First-principles data

According to PET-OMAD-S (machine-learned potential), HgMgS2 [P3m1] (+0.75% uniaxial strain along [1-100]) has a lowest zone-center optical phonon frequency (negative if imaginary) of 20.80 1/cm.